First-principles data

| compound | symmetry | case | theory | result |
|---|---|---|---|---|
| orthorhombic Ti2Rh2Co2ZnAl | Fmm2 | - | SevenNet-l3i5 (machine-learned potential) | compression modulus 181 GPa |
| rhombohedral Ca6MoWO12 | R-3 | - | r²SCAN | a-axis length 9.375 angstrom; unit-cell edge length c 11.00 angstrom; theoretical density 4.237 g cm⁻³; average nearest-neighbour interatomic distance 2.045 angstrom; shortest W–neighbor distance in the first coordination shell 1.932 angstrom; largest W–ligand distance in the first coordination shell 1.932 angstrom |
| monoclinic K4U3O8(AsO4)2 | P21/c | - | r²SCAN | DOS effective mass m_d* of the conduction band 25 m₀; electron effective density of states (Nc) at 300 K 3.2e+21 cm⁻³; splitting between the lowest and second-lowest conduction bands 0.00 eV; hole eff. mass 11 m₀; valence band DOS mass 12 m₀; effective density of states in the valence band at 300 K 1.1e+21 cm⁻³ |
| monoclinic CrTiO4 | C2/m | - | r²SCAN+U | magnetic moment on the chromium atom 1.64 μB; magnetic moment on the titanium atom 0.06 μB |
| cubic Ga8SbAs7 | F-43m | Ga vacancy (V_Ga), 16e Wyckoff site, (x, y, z) = (0.13, 0.13, 0.13) | r²SCAN with HSE06 band edges | number of unpaired electrons per defect of charge +1 0.00; number of unpaired electrons per defect of charge -1 0.00; number of unpaired electrons per defect of charge -2 1 |
| tetragonal Ag2MgGeTe4 | I-4 | - | MPB, on r²SCAN with the gap of HSE06 | lower wavelength bound of a waveguide's anomalous-dispersion regime 1436 nm |
| cubic Co2MnGa (110)/α-W (110) junction | - | - | r²SCAN+rVV10 | work of separation 5.29 J m⁻²; minimum interfacial distance 2.48 angstrom; contact potential difference -0.0994 eV |
| monoclinic Y5BiSe4 | C2/m | - | r²SCAN+rVV10 | λ_dip (reflectance) 540 nm; minimum reflectance of the dip 19 % |